According to GW (G₀W₀@r²SCAN), ZnSnF6 [R-3, No. 148] has a calculated energy band gap of 8.42 eV. According to r²SCAN with spin–orbit coupling, AcGeF7 [P2_1/m, No. 11] has a valence-band spin splitting of 0.00 meV, a spin-splitting parameter α of the valence band of 0.00 eV Å, a conduction band spin-splitting energy of 0.00 meV and a SOC-induced spin-splitting parameter α (conduction band) of 0.00 eV Å. According to DFT (PBEsol), SrCaIr2Fe2Ge4 [C222] (remark: doubtful: it relaxed to a cell whose proportions differ from the given one's by over 8%) has a bulk elastic modulus of 108 GPa. According to r²SCAN+rVV10, the cubic boron phosphide (110)/orthorhombic yttrium scandate (100) interface has a work of separation W_sep of 1.67 J/m2, a d_min (film–substrate) of 1.47 Å and an interfacial dipole energy of 2.22 eV. At the WC level, ordered Sr1.5Ca0.5Ga [P4/mmm, No. 123] shows a formation energy of -0.32 eV/atom. At the DFT (PBEsol) level, a Nb-on-Sn substitution in La2Sn2O7 pyrochlore (1 in 8) (remark: doubtful) shows a cell spin magnetic moment of 0.333 μ_B and a highest spin moment of any atom of 0.174 μ_B. According to r²SCAN with HSE06 band edges, Ge on Ta's site in Ta3N5 [Cmcm] (site 8f at 0 0.13 0.56, in equilibrium with the phases into which the crystal would decompose) has an energy of defect formation with the Fermi level at the gap centre of 3.37 eV. At the r²SCAN, at 300 K with vibrations level, Co4RhIr [P4/mmm, No. 123] shows a r2SCAN volume at 300 K including vibrational effects of 12.38 Å^3/atom.